Simulation summary

Task: estimate the r²SCAN result for Rh5Ge2Si (Pbam, No. 55).
Answer: E_f -0.6 eV/atom

Task: estimate the r²SCAN result for the (013) surface plane of MoVZr (Imma, No. 74).
Answer: electron work function 3.8 eV

Task: estimate the PET-OMat-S (machine-learned potential) result for Nb6Mo (C2/m).
Answer: lowest optical phonon frequency at Γ (imaginary shown as negative) 91.54 1/cm

Q: What does MACE-MPA-0 (machine-learned potential) give for ordered Nb2Co3Si0.5Ge0.5 (P-6m2, No. 187) (SL with (m, n) = (2, 2))?
A: The bulk modulus K is 227 GPa.

Q: What does r²SCAN give for TaMg2Na3O6 (C2/m, No. 12)?
A: The effective mass of electrons is 2.00 m₀.

Task: estimate the HSE result for ZnNiMoO9P2 (Pnma, No. 62).
Answer: calculated band gap 2.0 eV

Q: What does r²SCAN give for ordered Ga0.25Al0.75N (Cm, No. 8) (temp. 300 K)?
A: The wavenumber below which vibrational modes carry 50% of the heat current is 107 1/cm and the wavenumber below which vibrational modes carry 90% of the heat current is 307 1/cm.

Task: estimate the SevenNet-l3i5 (machine-learned potential) result for Cu2PtTa (Pmmn, No. 59) (remark: without LO-TO splitting).
Answer: highest phonon wavenumber at q = 0 (without LO–TO splitting) 202 1/cm

Experiment gives Ti5O9 (triclinic, P-1) a density of 4.31 g/cm³ (X-ray density).
Q: What does r2SCAN+U give for Ti5O9 (P1, No. 1)?
A: The theoretical density is 4.25 g cm⁻³.

Q: What does r²SCAN give for ZnNiRhCa2 (Imm2, No. 44) (at p = 9 GPa)?
A: The lowest optical phonon frequency at Γ (imaginary shown as negative) is 119.5 1/cm.

Task: estimate the r²SCAN result for NbCsB2O6 (Pmn2_1, No. 31).
Answer: energy above the convex hull 0.0 meV/atom, cohesion energy 6.37 eV/atom and theoretical density 3.86 g cm⁻³

Q: What does r²SCAN give for Zn6ZrMg2 (P6/mmm, No. 191)?
A: The mean Mg Bader volume is 6.4 Å^3, the mean Zr Bader volume is 15.7 Å^3 and the mean Zn Bader volume is 20.2 Å^3.